[r2SCAN+rVV10] tetragonal CsPb2Cl5 [I4/mcm]: depth of the hole polaron level = 2.24 eV, hole self-trapping energy = 0.55 eV
[DFT (r2SCAN)] Sr₂BiAlS₅ [Cmc2₁]: Pugh's ratio B/G = 1.92, speed of sound (longitudinal) = 4.38 km/s, transverse sound velocity = 2.43 km/s, vm = 2.70 km/s, Debye temperature = 277 K, theoretical minimum κL = 0.61 W/mK
[HSEsol] Cd₂ZnGaSi₂As₅S [P1]: calculated minimum direct band gap = 1.95 eV, density = 5.04 g cm⁻³
[r2SCAN+rVV10] RbAgSnTe₃ [P2₁/m]: n(Rb 4p) per atom summed over filled states = 6.0, occupied Rb 4p band centre relative to EF = -11.55 eV, n(Ag 4d) per atom summed over filled states = 9.9, occupied Ag 4d band centre relative to EF = -4.27 eV, n(Sn 5s) per atom summed over filled states = 1.5, occupied Sn 5s band centre relative to EF = -7.64 eV
[r2SCAN+D4] In4NAs3 [Cm]: calculated Eg = 0.00 eV
[TASK] BaSrSi [F-43m]: effective mass of electrons = 0.98 m_e
[DFT (r2SCAN)] CaHfO3 [P4mm]: n(Hf 5d) per atom summed over filled states = 1.8, band center ε_5d − E_VBM of occupied Hf states = -3.09 eV, n(O 2p) per atom summed over filled states = 5.1, band center ε_2p − E_VBM of occupied O states = -2.02 eV
[DFT (r2SCAN)] Li₄PdSbO₆ [C2]: effective mass of electrons = 4.20 m_e